DFT results

Crystal & Space group & Case & Theory & Remark & Result \\
\hline
PdCoZr$_4$P$_2$ & Pm, no. 6 & - & DFT (r2SCAN) & - & shear modulus μ 78.0 GPa; tensile modulus 200 GPa; lateral contraction ratio ν 0.28; theoretical density 7.04 g cm⁻³; bulk modulus 151 GPa; elastic anisotropy (universal index) 0.38 \\
SnSi$_2$Ge$_2$ & Cm, no. 8 & - & GFN1-xTB (tight binding) & - & lowest ω$_{opt}$(Γ) (< 0 if imaginary) 43.33 cm-1 \\
ZrPbK$_2$S$_4$ & P2/m, no. 10 & - & r2SCAN+rVV10 & - & hole effective mass m$_h$* at 4° from [100] 0.24 m_0; b-axis hole effective mass 0.45 m_0; hole eff. mass (4° from ab-plane normal) 2.2 m_0 \\
Sn$_2$AgPtBa & P4/nmm, no. 129 & - & DFT (r2SCAN) & - & σ$_{abs}$/V for a small spherical nanoparticle in water at λ = 400–700 nm 29 μm²/μm³; σ$_{abs}$/V for a small spherical nanoparticle in water at λ = 700–1350 nm 6.5 μm²/μm³ \\
MgCu$_2$SiSe$_2$S$_2$ & Fmm2, no. 42 & substitutional Zn on the Cu site, in the growth limit that most favours this defect & r2SCAN with HSE06 band edges & further charges may be stable & defect formation energy E^f for a mid-gap Fermi level 0.95 eV \\
UInBr$_6$ & R$\bar{3}$, no. 148 & - & r2SCAN+U & - & ΔE to next VB (same spin) 0.05 eV \\
Au$_2$VNb & P4/mmm, no. 123 & (110)-plane biaxial strain: +1.5% & PBEsol+DMFT & - & maximum dynamically screened moment of a d shell in the paramagnetic state 0.874 μ_B; largest instantaneous d-shell moment m$_{inst}$ 2.121 μ_B; quasiparticle mass enhancement factor m*/m$_b$ 1.544 \\
GaBe$_2$CuSe$_4$ & I$\bar{4}$2m, no. 121 & - & DFT (r2SCAN) & - & specific heat c at T = 300 K 0.380 J g⁻¹ K⁻¹ \\
Ca$_4$N$_2$ClI & R$\bar{3}$m, no. 166 & - & DFT-PBEsol & - & lowest ω$_{opt}$(Γ) (< 0 if imaginary) 63.98 cm-1; average electronic part of the relative permittivity 5.299; long-wavelength refractive index n$_∞$ averaged over polarisation directions 2.302; birefringence (n$_e$ − n$_o$) -0.062 \\
KBe2B3O7 & C2/c & at 600 K & DFT (r2SCAN) & - & 50% quantile of the κ$_L$-weighted phonon frequency distribution 97 cm-1; 90% quantile of the κ$_L$-weighted phonon frequency distribution 650 cm-1 \\
WCrLa$_3$O$_6$S$_3$ & P6$_3$/m, no. 176 & - & DFT (r2SCAN) & - & rate of change of the top mode's frequency with pressure 2.8 cm-1/GPa; −d ln ω$_{max}$/d ln V 0.40; minimum mode Grüneisen parameter for frequencies at or above 50 cm-1 0.4; K 109 GPa \\
Ga$_4$Co$_5$W & P4/mmm, no. 123 & - & DFT (r2SCAN) & - & average net Bader charge per W atom 0.43 e; average net Bader charge per Co atom -0.33 e; average net Bader charge per Ga atom 0.30 e \\
IrRh$_4$Ta$_5$ & P4/mmm, no. 123 & - & DFT (r2SCAN) & - & V/N 15.7 A^3/atom \\
Os$_4$UB$_4$ & I4$_1$/acd, no. 142 & - & DFT (r2SCAN) & - & principal EFG component V$_{zz}$ at the B site 0.54 ×10²¹ V/m²; abs(C$_Q$) for B 0.534 MHz \\
BiSr$_3$As & Pmmn, no. 59 & p-type transport & r2SCAN + SOC & The undoped crystal's own electrons and holes change the coefficient by 10 μV/K or more up to 10¹⁹ per cm³ at 900 K, and the second set's often at heavier doping and lower temperature too. Those values hang on the gap, and on giving electrons and holes the same relaxation time. r2SCAN usually makes a gap too narrow. HSE06 gives these bands a gap of 0.89 eV & (S²σ/τ)_max at T = 600 K subject to abs(S) ≥ 100 μV/K 8.5 ×10¹⁰ W/(m K² s) \\
periclase (MgO) & - & (110)-plane biaxial strain: +3.6% & BEEF-vdW & - & E$_{strained}$ − E$_{unstrained}$ 25.73 meV atom⁻¹; direction-averaged in-plane stress σ$_{ip}$ (positive for tension) 11.50 GPa \\
cubic SrS(100) on tetragonal AgGaS$_2$(101) & - & - & r2SCAN+rVV10 & - & work of separation W$_{sep}$ 0.58 J/m^2; shortest film–substrate distance 2.49 angstrom; interface dipole Δ -1.57 eV \\
hedyphane (Ca$_2$Pb$_3$As$_3$O$_{12}$Cl) & - & - & DFT (r2SCAN) & - & electron mass m* in the basal (ab) plane 2.2 m_0; effective electron mass in the c direction 0.77 m_0 \\
Pt$_4$CsGe$_4$ & I4/m, no. 87 & - & RPBE & +3.40 eV on another face & E$_{ads}$(C) from RPBE 4.04 eV \\
FeCaO$_2$Cl & C2/m, no. 12 & - & DFT (r2SCAN) & - & site-averaged Fe spin moment (incl. induced contributions) 4.77 μ_B \\
KSb & P2$_1$/c, no. 14 & substitutional Ge on the Sb site, on the 4e position, fractional coordinates 0.32, 0.6, 0.29 & r2SCAN+rVV10 with HSE06 band edges & - & PL FWHM (300 K, hole capture, initial charge -1) 0.21 eV \\
Nd3IrO7 & P21/c & - & DFT (r2SCAN) & 4f levels left out & calculated band gap 0.65 eV \\
CuAcTeO$_6$ & P312, no. 149 & - & DFT (r2SCAN) & - & effective mass of electrons 7.10 m_0 \\
GaNb$_4$B$_2$P & P$\bar{6}$m2, no. 187 & - & DFT (r2SCAN) & - & V/N 14.7 A^3/atom \\